| formula | method | remark | electron barrier from the first layer into the second [eV] | hole barrier from the first layer into the second [eV] | computed first layer's gap [eV] | computed second layer's gap [eV] |
|---|---|---|---|---|---|---|
| AlP0.1875Sb0.8125/AlAs0.25Sb0.75 on InAs(001) | HSE06 with spin–orbit coupling | - | 0.066 | 0.006 | 1.340 | 1.412 |
| Hg0.375Zn0.5Cd0.125Te–Hg0.375Cd0.625Se0.5625Te0.4375 heterointerface on CdTe(110) | HSE06 with spin–orbit coupling | - | -0.529 | 0.232 | 0.553 | 0.257 |
| InGaSb (87.5% In)–InGaSb (50% In) heterointerface on In0.875Ga0.125Sb(001) | HSE06 with spin–orbit coupling | a layer has next to no gap | -0.007 | -0.094 | 0.051 | -0.049 |
| InGaP (25% In)–Al0.8125Ga0.1875As0.125P0.875 heterointerface on GaP(001) | HSE06 with spin–orbit coupling | - | -0.407 | 0.472 | 2.02 | 2.09 |
| Al0.0625Ga0.9375As0.5Sb0.5–InAlAs (93.75% In) heterointerface on InP(110) | HSE06 with spin–orbit coupling | - | -0.526 | 0.212 | 0.810 | 0.496 |
| InAsP (50% P)–InAsP (12.5% P) heterointerface on InAs0.875P0.125(110) | HSE06 with spin–orbit coupling | - | -0.108 | -0.121 | 0.648 | 0.419 |
| AlP0.1875Sb0.8125/Al0.9375Ga0.0625Sb on InAs(001) | HSE06 with spin–orbit coupling | - | 0.210 | -0.162 | 1.34 | 1.39 |
| Si0.59375Ge0.34375Sn0.0625–Si0.71875Ge0.21875Sn0.0625 heterointerface on Si0.34375Ge0.65625(001) | HSE06 with spin–orbit coupling | - | -0.113 | 0.0601 | 0.898 | 0.846 |